Calculated properties

| compound | space group | functional | formation energy from the elements [eV/atom] | lab value |
|---|---|---|---|---|
| monoclinic Bi<sub>2</sub>AlSe<sub>4</sub>Br | C2/m | r2SCAN+D4 | -0.7 | - |
| tetragonal Cu<sub>2</sub>BeSiTe<sub>4</sub> | I-4 | r2SCAN | -0.2 | - |
| monoclinic HfSi<sub>2</sub>GeO<sub>8</sub> | Cm | AM05 | -2.4 | - |
| Ba2FeUO6 | Fm-3m | r2SCAN+U | -3.1 | - |
| orthorhombic ZnGeN<sub>2</sub> | Pmc2<sub>1</sub> | HSE06 | -0.2 | - |
| cubic TaWTi<sub>2</sub> | Fm-3m | PBEsol | 0.1 | - |
| triclinic Hf<sub>7</sub>O<sub>11</sub>N<sub>2</sub> | P1 | r2SCAN+rVV10 | -3.5 | - |
| chalcopyrite MgSiAs<sub>2</sub> | I-42d | r2SCAN | -0.4 | - |
| monoclinic CsSbS<sub>2</sub> | C2/c | r2SCAN+rVV10 | -0.9 | - |
| trigonal In<sub>4</sub>Se<sub>3</sub>S | P3m1 | PET-OMAD-S+D3(BJ) (machine-learned potential) | -0.5 | - |
| trigonal Mg<sub>3</sub>LuSc<sub>2</sub> | P-3m1 | LDA | 0.0 | - |
| rhombohedral CrBr<sub>3</sub> | - | r2SCAN+rVV10 | -1.1 | formation enthalpy = -432.6 kJ/mol (298.15 K) |
| CsRuBrF5 | P21/m | r2SCAN+rVV10 | -2.1 | - |
| monoclinic Cu<sub>2</sub>HfBr<sub>6</sub> | C2/m | rev-vdW-DF2 | -0.9 | - |
| cubic BeWO<sub>4</sub> | F-43m | PBEsol | -2.4 | - |
| rhombohedral KFe(CN)<sub>3</sub> | R-3m | r2SCAN | -0.2 | - |
| trigonal CaAl<sub>2</sub>C<sub>2</sub> | P-3m1 | r2SCAN | -0.4 | - |
| orthorhombic Be(HF<sub>2</sub>)F | P2<sub>1</sub>2<sub>1</sub>2<sub>1</sub> | PBE | -2.6 | - |
| tetragonal RbAu | I4<sub>1</sub>md | PBE | -0.2 | - |
| orthorhombic Al<sub>2</sub>NP | Amm2 | r2SCAN+rVV10 | -0.4 | - |
| orthorhombic Ca<sub>2</sub>BiVO<sub>6</sub> | Cmc2<sub>1</sub> | r2SCAN | -2.7 | - |
| rhombohedral Ag<sub>3</sub>Pd<sub>3</sub>O<sub>8</sub> | R-3m | r2SCAN | -0.4 | - |
| C15 LaRh<sub>2</sub> | Fd-3m | r2SCAN+SOC | -0.7 | - |
| tetragonal Tl<sub>2</sub>SiOF<sub>4</sub> | P4/mbm | r2SCAN | -2.6 | - |